Compound & Symmetry & expt. & Method & Result \\
\hline
CsPt(PO4)2 & R-3, no. 148 & - & HSE06 & maximum absolute site-projected moment within Pt spheres 0.27 μ_B \\
Ni6SiTe2 & I4mm, no. 107 & - & HSE06 & maximum absolute site-projected moment within Ni spheres 0.85 μ_B \\
CaAg2ZnF8 & P-1, no. 2 & - & HSE06 & maximum absolute site-projected moment within Ag spheres 0.63 μ_B \\
Mg4NiO5 & C2/m, no. 12 & - & HSE06 & maximum absolute site-projected moment within Ni spheres 1.71 μ_B \\
Cr2O5 & Cmcm & - & HSE06 & maximum absolute site-projected moment within Cr spheres 0.78 μ_B; maximum absolute site-projected moment within O spheres 0.15 μ_B \\
Ca7VN6 & Pbcn, no. 60 & - & HSE06 & maximum absolute site-projected moment within V spheres 0.20 μ_B \\
ZnMn2GeO6 & R3 & - & HSE06 & maximum absolute site-projected moment within Mn spheres 4.12 μ_B \\
Y6AlSe4 & Cmcm, no. 63 & - & HSE06 & maximum absolute site-projected moment within Y spheres 0.12 μ_B \\
K3NaVBr6 & R-3m, no. 166 & - & HSE06 & maximum absolute site-projected moment within V spheres 2.60 μ_B \\
Mg2NiTa2O8 & C2/c & - & HSE06 & maximum absolute site-projected moment within Ni spheres 1.73 μ_B \\
BiCrO4 & Cmmm, no. 65 & - & HSE06 & maximum absolute site-projected moment within Cr spheres 2.45 μ_B \\
CaBi7Ti6O24 & P1 & - & HSE06 & maximum absolute site-projected moment within O spheres 0.20 μ_B; maximum absolute site-projected moment within Bi spheres 0.11 μ_B \\
Cu6CrO8 & Pm-3 & - & HSE06 & maximum absolute site-projected moment within Cr spheres 2.06 μ_B; maximum absolute site-projected moment within Cu spheres 0.68 μ_B; maximum absolute site-projected moment within O spheres 0.24 μ_B \\
Ce3PuO4Cl4 & P4mm, no. 99 & - & HSE06 & maximum absolute site-projected moment within Pu spheres 4.41 μ_B; maximum absolute site-projected moment within Ce spheres 0.94 μ_B \\
NaPtF6 & R-3, no. 148 & - & HSE06 & maximum absolute site-projected moment within Pt spheres 0.45 μ_B \\
NaCaCrCl6 & P-31c, no. 163 & - & HSE06 & maximum absolute site-projected moment within Cr spheres 2.77 μ_B \\
CuCoBr4 & I-4, no. 82 & - & HSE06 & maximum absolute site-projected moment within Co spheres 2.61 μ_B; maximum absolute site-projected moment within Cu spheres 0.58 μ_B \\
GaZrMoO6 & P4_2nm, no. 102 & - & HSE06 & maximum absolute site-projected moment within Mo spheres 0.52 μ_B \\
beta-rhenium(IV) oxide & - & - & HSE06 & maximum absolute site-projected moment within Re spheres 0.50 μ_B \\
KNiP3O9 & R3, no. 146 & - & HSE06 & maximum absolute site-projected moment within Ni spheres 1.76 μ_B \\
Ag3PdF8 & C222, no. 21 & - & HSE06 & maximum absolute site-projected moment within Ag spheres 0.53 μ_B; maximum absolute site-projected moment within F spheres 0.14 μ_B \\
FeRhO4 & P21/c & - & HSE06 & maximum absolute site-projected moment within Fe spheres 3.80 μ_B; maximum absolute site-projected moment within Rh spheres 0.67 μ_B; maximum absolute site-projected moment within O spheres 0.11 μ_B \\
LaMg2CrN4 & Pmn21 & - & HSE06 & maximum absolute site-projected moment within Cr spheres 0.87 μ_B \\
LiMn2P3O10 & P21/m & - & HSE06 & maximum absolute site-projected moment within Mn spheres 4.26 μ_B \\
CsCdCrCl6 & P312, no. 149 & - & HSE06 & maximum absolute site-projected moment within Cr spheres 2.77 μ_B \\
CsRb5ZnFeO5 & Cm, no. 8 & - & HSE06 & maximum absolute site-projected moment within Fe spheres 3.28 μ_B; maximum absolute site-projected moment within O spheres 0.14 μ_B \\
RbNaPa2S5 & I4/mcm, no. 140 & - & HSE06 & maximum absolute site-projected moment within Pa spheres 0.85 μ_B \\
Mg14MnCrO16 & Pmmm & - & HSE06 & maximum absolute site-projected moment within Mn spheres 4.16 μ_B; maximum absolute site-projected moment within Cr spheres 3.17 μ_B \\
Rb2VBr6 & Immm & - & HSE06 & maximum absolute site-projected moment within V spheres 1.03 μ_B \\
LiSrRu2O8 & C2/m, no. 12 & - & HSE06 & maximum absolute site-projected moment within Ru spheres 0.61 μ_B; maximum absolute site-projected moment within O spheres 0.13 μ_B \\
Ag5OF5 & C2/m, no. 12 & - & HSE06 & maximum absolute site-projected moment within O spheres 0.63 μ_B; maximum absolute site-projected moment within Ag spheres 0.26 μ_B \\
chromium dichloride & P2_1/c, no. 14 & CrCl2 (distorted rutile, Pnnm): ordered moment 3.86 μB (for Cr) & HSE06 & maximum absolute site-projected moment within Cr spheres 3.45 μ_B \\